Simulation summary

Ti5CuSn3 (P63/mcm) was studied in r²SCAN, where its Ti 3d PDOS per atom integrated over occupied states equals 3.0, its occupied Ti 3d band centre relative to E_F equals -1.50 eV, its Cu 3d PDOS per atom integrated over occupied states equals 9.7, its occupied Cu 3d band centre relative to E_F equals -3.31 eV, its Sn 5s PDOS per atom integrated over occupied states equals 1.4 and its occupied Sn 5s band centre relative to E_F equals -7.98 eV.
Within r²SCAN, Zr3IrCu2 (Cmmm) is found to have a Zr 4d PDOS per atom integrated over occupied states of 3.1, an occupied Zr 4d band centre relative to E_F of -2.38 eV, an Ir 5d PDOS per atom integrated over occupied states of 7.9, an occupied Ir 5d band centre relative to E_F of -3.45 eV, a Cu 3d PDOS per atom integrated over occupied states of 9.7 and an occupied Cu 3d band centre relative to E_F of -3.27 eV.
Zr6In2Al (P-62m) was studied in r²SCAN, where its Zr 4d PDOS per atom integrated over occupied states equals 3.0, its occupied Zr 4d band centre relative to E_F equals -1.19 eV, its In 5s PDOS per atom integrated over occupied states equals 1.2, its occupied In 5s band centre relative to E_F equals -5.81 eV, its In 5p PDOS per atom integrated over occupied states equals 2.5 and its occupied In 5p band centre relative to E_F equals -1.92 eV.
Tl3Pu2VSe6 (C2/m) was studied in r²SCAN+rVV10, where its V 3d PDOS per atom integrated over occupied states equals 3.7, its occupied V 3d band centre relative to E_F equals -1.30 eV, its Se 4p PDOS per atom integrated over occupied states equals 4.5 and its occupied Se 4p band centre relative to E_F equals -2.81 eV.